{"formula": "V2TiSiC4", "sg": "P3m1", "xc": "PBEsol", "lowest ω_opt(Γ) (< 0 if imaginary) [cm^-1]": 94.41}
{"formula": "ZnAlSbSe", "sg": "R3m, #160", "xc": "PBEsol", "lowest ω_opt(Γ) (< 0 if imaginary) [cm^-1]": 48.79}
{"formula": "K₂BaS₂", "sg": "I4/mmm, #139", "xc": "PBEsol", "lowest ω_opt(Γ) (< 0 if imaginary) [cm^-1]": -41.80, "mean high-frequency relative permittivity": 4.634, "n_avg (long-wavelength limit, mean over directions)": 2.153, "birefringence (ne − no)": -0.001}
{"formula": "Cs₂CaH₂F₂", "sg": "I4/mmm, #139", "case": "P = 1 GPa", "xc": "HSE06", "lowest ω_opt(Γ) (< 0 if imaginary) [cm^-1]": 52.39}
{"formula": "FrRb₂TaO₄", "sg": "I4̄2m, #121", "case": "(001)-plane biaxial strain: +1%", "xc": "r2SCAN+D3(BJ)-ATM", "lowest ω_opt(Γ) (< 0 if imaginary) [cm^-1]": 20.64, "mean high-frequency relative permittivity": 2.725, "n_avg (long-wavelength limit, mean over directions)": 1.651, "birefringence (ne − no)": 0.002}
{"formula": "MgLu₃O", "sg": "Pm3̄m, #221", "xc": "PET-OMAD-S (machine-learned potential)", "lowest ω_opt(Γ) (< 0 if imaginary) [cm^-1]": 92.44}
{"formula": "K₂Li₄PSb", "sg": "Pmm2, #25", "xc": "r²SCAN", "lowest ω_opt(Γ) (< 0 if imaginary) [cm^-1]": 62.23}
{"formula": "MgCd3Se2Te2", "sg": "Cmm2", "xc": "PBEsol", "lowest ω_opt(Γ) (< 0 if imaginary) [cm^-1]": 35.71}
{"formula": "ZrTi₃Sb₂P₂", "sg": "P3m1, #156", "xc": "PBEsol", "lowest ω_opt(Γ) (< 0 if imaginary) [cm^-1]": 97.99}
{"formula": "HgZn4Te5", "sg": "R3m", "case": "at 0.5 GPa", "xc": "PBEsol", "lowest ω_opt(Γ) (< 0 if imaginary) [cm^-1]": 20.35}
{"formula": "Ni₂CuAl₃", "sg": "Cmmm, #65", "xc": "HSE06", "lowest ω_opt(Γ) (< 0 if imaginary) [cm^-1]": 77.88}
{"formula": "Cd₂Zn₃Se₄Te", "sg": "Imm2, #44", "case": "constrained to the Mg₂Zn₃Se₄Te lattice", "xc": "r²SCAN", "lowest ω_opt(Γ) (< 0 if imaginary) [cm^-1]": 29.40}
{"formula": "GaAl3As2PSb", "sg": "Pm", "case": "+1% biaxial strain in the (001) plane", "xc": "PBEsol", "lowest ω_opt(Γ) (< 0 if imaginary) [cm^-1]": 51.79}
{"formula": "MgCdHg₂Se₄", "sg": "I4̄2m, #121", "xc": "PET-OMAD-S+D3(BJ) (machine-learned potential)", "lowest ω_opt(Γ) (< 0 if imaginary) [cm^-1]": 14.09}
{"formula": "LiCu₆Ge", "sg": "P6̄m2, #187", "xc": "MACE-MPA-0 (machine-learned potential)", "lowest ω_opt(Γ) (< 0 if imaginary) [cm^-1]": 89.60}
{"formula": "InGa4N5", "sg": "R3m", "xc": "PBEsol", "lowest ω_opt(Γ) (< 0 if imaginary) [cm^-1]": 66.04}